| Formula | Symmetry | Case | Method | Remark | Result |
|---|---|---|---|---|---|
| interface between Sb3Pd and HfO2 | - | - | r2SCAN with HSE06 band edges | a learned potential made the glass; doubtful | hole barrier 3.15 eV |
| orthorhombic La1 Pt1 | Pnma | - | r2SCAN | - | mean Bader charge (La) 1.50 e; mean Bader charge (Pt) -1.50 e |
| ZnHg3S4 | Amm2 | - | PET-MAD-S 1.6 (machine-learned potential) | without LO-TO splitting | highest zone-center phonon frequency 299 cm⁻¹ |
| rhombohedral Al2 Cl8 Cs1 Tl1 | R-3 | - | r2SCAN shifted to the HSE06 gap + SOC | - | refractive index at 589 nm (across c) 1.72; refractive index at 589 nm (along c) 1.71 |
| monoclinic Cu2 O14 Sr9 Zn4 | C2/m | - | r2SCAN | - | rms displacement at 298 K (Sr, a) 0.084 Å; rms displacement at 298 K (Sr, b) 0.080 Å; rms displacement at 298 K (Sr, c) 0.086 Å; rms displacement at 298 K (Cu, a) 0.078 Å; rms displacement at 298 K (Cu, b) 0.097 Å; rms displacement at 298 K (Cu, c) 0.095 Å |
| Pb(111) in contact with NaCl(110) (rock salt type) | - | - | r2SCAN+rVV10 | this method failed a lab check: a work of adhesion's change between two substrates | work of separation 0.28 J/m²; work of adhesion (at most twice the metal's surface energy) 0.28 J/m²; contact angle 113 degrees |
| tetragonal C1 Ga2 S1 | I-42d | - | PBEsol | - | volume 15.7 Å³ per atom |
| tetragonal Ba2 In1 Ir1 N1 | P4/mmm | - | r2SCAN+rVV10 | - | colour CIELAB (L*) 75; colour CIELAB (a*) 6; colour CIELAB (b*) 3; colour CIELAB (C*) 7 |
| orthorhombic Sc1 Y2 Zn1 | Imm2 | - | r2SCAN | - | shear modulus 35.7 GPa; Young's modulus 87.4 GPa; Poisson ratio 0.23; density 4.65 g/cm³; hydrostatic bulk modulus 53.0 GPa; universal anisotropy index 0.11 |
| hexagonal Ag1 Sn1 Y1 | P63mc | - | r2SCAN | - | highest phonon energy 22 meV |
| tetragonal Br2 Cd1 Cl2 Fr2 | I4/mmm | - | HSE06 | - | calculated band gap 4.00 eV |
| SrAuIn2 | Cmcm | - | r2SCAN | - | formation energy -0.64 eV per atom |
| monoclinic C17H17ClN2O2 | Pc | - | r2SCAN+rVV10 | - | electrons per atom (filled shells, N 2p) 3.3; band centre from the valence band top (filled shells, N 2p) -4.12 eV; electrons per atom (filled shells, Cl 3p) 5.1; band centre from the valence band top (filled shells, Cl 3p) -3.71 eV |
| orthorhombic Fe1 Ta4 W3 | Pmmm | - | r2SCAN | - | mean Bader basin volume (Ta) 14.7 Å³; mean Bader basin volume (W) 18.8 Å³; mean Bader basin volume (Fe) 14.7 Å³ |
| Ag2BiPuSe4 | P2/m | - | r2SCAN | - | energy above hull 24 meV/atom; cohesive energy 3.44 eV/atom; density 8.20 g/cm³; formation energy with spin-orbit coupling -0.725 eV/atom |
| CdF2 | P3m1 | - | HSE06+D3(BJ) | - | lowest optical phonon at the zone centre (negative if imaginary) 38.31 cm⁻¹ |
| Y2In3Ga2 | Cmmm | - | r2SCAN | - | states at the Fermi level per eV per atom of its element (Y 4d) 0.97; states at the Fermi level per eV per atom of its element (In 5s) 0.056; states at the Fermi level per eV per atom of its element (In 5p) 0.29; states at the Fermi level per eV per atom of its element (Ga 4s) 0.025; states at the Fermi level per eV per atom of its element (Ga 4p) 0.17 |
| tetragonal Na3 Se4 Ta1 | I-42m | at 3 GPa | PBEsol | - | lowest optical phonon at the zone centre (negative if imaginary) -29.60 cm⁻¹; mean electronic relative permittivity 4.201; long-wavelength refractive index (mean over directions) 2.050; birefringence (extraordinary less ordinary index) -0.021 |
| monoclinic C16H14AuI3N2S4 | P21/m | - | r2SCAN+rVV10 | - | electrons per atom (filled shells, N 2p) 3.0; band centre from the valence band top (filled shells, N 2p) -6.80 eV; electrons per atom (filled shells, H 1s) 0.7; band centre from the valence band top (filled shells, H 1s) -6.19 eV; electrons per atom (filled shells, Au 5d) 9.6; band centre from the valence band top (filled shells, Au 5d) -2.68 eV |
| monoclinic H2 Na1 P1 Se2 | C2/m | - | r2SCAN | - | r2SCAN gap without the coupling 2.49 eV |
| orthorhombic Pt1 Rh5 Ti6 | Immm | - | r2SCAN | - | density 9.29 g/cm³ |
| trigonal Au2 C2 Nb1 Ti3 | P3m1 | - | r2SCAN | - | formation energy -0.67 eV per atom |
| orthorhombic Ca1 Ir1 Sn1 Zn1 | Cmc21 | - | r2SCAN | - | plasma frequency 4.26 eV; rms Fermi velocity 5.79 ×10⁵ m/s; resistivity times mean free path 17.3 ×10⁻¹⁶ Ω m²; lowest plasma frequency 2.54 eV; highest plasma frequency 5.08 eV; resistivity times mean free path along best axis 13.5 ×10⁻¹⁶ Ω m² |
| monoclinic Al2 Ni8 Si1 | C2/m | - | r2SCAN | - | formation energy -0.38 eV per atom |